- rhombohedral Sr$_{2}$LaIr$_{9}$ (space group No. 166): r2SCAN C$_{abs}$/V of a small sphere in water (400–700 nm) 12 μm²/μm³, C$_{abs}$/V of a small sphere in water (700–1350 nm) 3.3 μm²/μm³
- cubic MgCoRhAl (space group No. 216): r2SCAN C$_{abs}$/V of a small sphere in water (400–700 nm) 22 μm²/μm³, C$_{abs}$/V of a small sphere in water (700–1350 nm) 4.7 μm²/μm³
- Ca3Ni4Si4 (space group I-43m): r2SCAN C$_{abs}$/V of a small sphere in water (400–700 nm) 19 μm²/μm³, C$_{abs}$/V of a small sphere in water (700–1350 nm) 5.4 μm²/μm³
- orthorhombic Zr$_{4}$NiGa$_{3}$ (space group No. 25): r2SCAN C$_{abs}$/V of a small sphere in water (400–700 nm) 18 μm²/μm³, C$_{abs}$/V of a small sphere in water (700–1350 nm) 6.7 μm²/μm³
- orthorhombic Fe$_{2}$Zn (space group No. 63): r2SCAN C$_{abs}$/V of a small sphere in water (400–700 nm) 16 μm²/μm³, C$_{abs}$/V of a small sphere in water (700–1350 nm) 5.8 μm²/μm³
- Pd5Au2Zn2 (space group C2/m): r2SCAN C$_{abs}$/V of a small sphere in water (400–700 nm) 19 μm²/μm³, C$_{abs}$/V of a small sphere in water (700–1350 nm) 4.5 μm²/μm³
- tetragonal BaAuIn$_{2}$Al (space group No. 107): r2SCAN C$_{abs}$/V of a small sphere in water (400–700 nm) 17 μm²/μm³, C$_{abs}$/V of a small sphere in water (700–1350 nm) 5.8 μm²/μm³
- Y2CoRuSi2 (space group P-4m2): r2SCAN C$_{abs}$/V of a small sphere in water (400–700 nm) 20 μm²/μm³, C$_{abs}$/V of a small sphere in water (700–1350 nm) 6.2 μm²/μm³
- BaNiIn6 (space group P4/mmm): r2SCAN C$_{abs}$/V of a small sphere in water (400–700 nm) 12 μm²/μm³, C$_{abs}$/V of a small sphere in water (700–1350 nm) 5.7 μm²/μm³
- rhombohedral CaNiSi$_{2}$ (space group No. 166): r2SCAN C$_{abs}$/V of a small sphere in water (400–700 nm) 18 μm²/μm³, C$_{abs}$/V of a small sphere in water (700–1350 nm) 11 μm²/μm³
- monoclinic Y$_{6}$As$_{3}$P$_{2}$Se (space group No. 12): r2SCAN C$_{abs}$/V of a small sphere in water (400–700 nm) 10 μm²/μm³, C$_{abs}$/V of a small sphere in water (700–1350 nm) 4.6 μm²/μm³
- orthorhombic Ni$_{4}$AlSi (space group No. 26): r2SCAN C$_{abs}$/V of a small sphere in water (400–700 nm) 22 μm²/μm³, C$_{abs}$/V of a small sphere in water (700–1350 nm) 4.6 μm²/μm³
- orthorhombic Li$_{2}$Sr$_{2}$Ge$_{3}$ (space group No. 63): r2SCAN C$_{abs}$/V of a small sphere in water (400–700 nm) 12 μm²/μm³, C$_{abs}$/V of a small sphere in water (700–1350 nm) 11 μm²/μm³
- HfNbSi2 (space group Pmc21): r2SCAN C$_{abs}$/V of a small sphere in water (400–700 nm) 14 μm²/μm³, C$_{abs}$/V of a small sphere in water (700–1350 nm) 5.2 μm²/μm³
- tetragonal LaMgSb$_{2}$ (space group No. 129): r2SCAN+rVV10 C$_{abs}$/V of a small sphere in water (400–700 nm) 11 μm²/μm³, C$_{abs}$/V of a small sphere in water (700–1350 nm) 7.8 μm²/μm³
- BaBi2CaHg (space group Cmc2_1, #36): r2SCAN+rVV10 C$_{abs}$/V of a small sphere in water (400–700 nm) 11 μm²/μm³, C$_{abs}$/V of a small sphere in water (700–1350 nm) 1.7 μm²/μm³
- AuHoNi4 (space group F-43m, #216): r2SCAN C$_{abs}$/V of a small sphere in water (400–700 nm) 20 μm²/μm³, C$_{abs}$/V of a small sphere in water (700–1350 nm) 3.6 μm²/μm³
- monoclinic TaNb$_{2}$W$_{2}$Mo$_{4}$ (space group No. 12): r2SCAN C$_{abs}$/V of a small sphere in water (400–700 nm) 11 μm²/μm³, C$_{abs}$/V of a small sphere in water (700–1350 nm) 3.9 μm²/μm³
- orthorhombic SrAg$_{2}$Al (space group No. 62): r2SCAN C$_{abs}$/V of a small sphere in water (400–700 nm) 20 μm²/μm³, C$_{abs}$/V of a small sphere in water (700–1350 nm) 4.4 μm²/μm³
- tetragonal BaSnAs (space group No. 129): r2SCAN+rVV10 C$_{abs}$/V of a small sphere in water (400–700 nm) 21 μm²/μm³, C$_{abs}$/V of a small sphere in water (700–1350 nm) 11 μm²/μm³
- tetragonal La$_{6}$Ge$_{3}$N$_{2}$ (space group No. 139): r2SCAN C$_{abs}$/V of a small sphere in water (400–700 nm) 13 μm²/μm³, C$_{abs}$/V of a small sphere in water (700–1350 nm) 5.7 μm²/μm³
- orthorhombic Mn$_{5}$Ru$_{3}$ (space group No. 65): r2SCAN C$_{abs}$/V of a small sphere in water (400–700 nm) 9.0 μm²/μm³, C$_{abs}$/V of a small sphere in water (700–1350 nm) 3.5 μm²/μm³
- MgZr4Cu (space group P4/mmm): r2SCAN C$_{abs}$/V of a small sphere in water (400–700 nm) 13 μm²/μm³, C$_{abs}$/V of a small sphere in water (700–1350 nm) 4.1 μm²/μm³
- monoclinic NiPdB (space group No. 11): r2SCAN C$_{abs}$/V of a small sphere in water (400–700 nm) 15 μm²/μm³, C$_{abs}$/V of a small sphere in water (700–1350 nm) 5.4 μm²/μm³